First-principles data

According to r2SCAN+U, MnTeO4 (Cmmm) has an avg. Bader charge (Mn) of 1.66 e, an avg. Bader charge (Te) of 3.26 e and an avg. Bader charge (O) of -1.23 e. At the r2SCAN meta-GGA level, GaRh₂Y (#166) shows a 4d-projected local density of states at the Fermi level per eV per yttrium atom of 0.45, a 4d-projected local density of states at the Fermi level per eV per rhodium atom of 0.38, a 4s-projected local density of states at the Fermi level per eV per gallium atom of 0.030 and a 4p-projected local density of states at the Fermi level per eV per gallium atom of 0.30. According to HSE06 hybrid DFT, cubic MnZrF6 (Fm-3m) has a computed min. direct gap of 5.94 eV. According to r2SCAN meta-GGA, a neutral Zn vacancy defect in ZnCdMg₁₄O₁₆ (#123) (Zn-rich limit) has a formation energy E_f of 4.33 eV.